Computed values

SnPt5Pd6 [Cmmm]
functional: r2SCAN
interband ε2 (0.5 eV): 131
interband ε2 (0.75 eV): 71
interband ε2 (1 eV): 54
interband ε2 (1.25 eV): 39
interband ε2 (1.5 eV): 30
interband ε2 (2 eV): 20